Calculated properties

When TaMnPt6 (P4/mmm) is calculated with rVV10, the lowest Γ-point phonon frequency excluding acoustic modes (imaginary reported as negative) is 76.86 cm-1. When Ti3PtBe8 (R3m) is calculated with r2SCAN, the density of states at the Fermi energy including spin-orbit interaction is 0.31 per eV per atom and the cohesive energy including spin-orbit coupling is 4.53 eV atom⁻¹. When Pt7Ag5(001) (C2/m) (film 13.7 angstroms in thickness) is calculated with HSE06 (remark: doubtful: it includes the strain energy of another functional's geometry), the surface energy is 1.3 J/m². We ran optB88-vdW on Pb4SnTe5 (I4/mmm) and found that its ΔHf is -0.5 eV atom⁻¹.